Computed values

When Nd2Ni2In(201) (space group P4/mbm, #127) (Ni termination above Nd) is calculated with DFT-r2SCAN, the surface energy is 1.04 J/m².
We ran DFT-PBEsol on the (010) surface of SnO (space group P212121) (10.9 Å film) and found that its surface energy is 0.54 J/m².
When Al5Sb3Te3(121) (space group Pmm2, #25) is calculated with r2SCAN+rVV10, the surface energy is 0.68 J/m².
When the (201) surface of GdMnO3 (space group Pnma) is calculated with DFT-r2SCAN (remark: may be polar), the surface energy is 1.29 J/m².
When ZB gallium(III) arsenide(311) is calculated with r2SCAN+rVV10, the surface energy is 1.04 J/m². As measured, GaAs (F-43m) has a surface energy of 0.87 J/m² ((110) face, fracture energy, fracture experiments).
When the (100) surface of NdLuSc2O6 (space group P21/m) is calculated with DFT-r2SCAN, the surface energy is 1.44 J/m².
When Mg4GaAl3Cr4S16(110) (space group P2/m, #10) is calculated with DFT-r2SCAN, the surface energy is 0.70 J/m².
When Hf6CN2(2-1-11) (space group P-31m, #162) is calculated with DFT-r2SCAN, the surface energy is 1.87 J/m².
We ran DFT-r2SCAN on the (010) surface of Zn3(BO3)(PO4) (space group Cm) (ending in half a plane of Zn over BO2) and found that its surface energy is 0.85 J/m².
When BaAg2Sb2(110) (space group P4/nmm, #129) (9.5 Å film) is calculated with DFT-HSE06 (remark: doubtful: it includes the strain energy of another functional's geometry), the surface energy is 0.62 J/m².
When the (10-12) surface of Y2MgZn3 (space group P-3m1) is calculated with DFT-r2SCAN, the surface energy is 1.16 J/m².
When ReIr(001) (space group Pmma, #51) is calculated with DFT-r2SCAN, the surface energy is 3.15 J/m².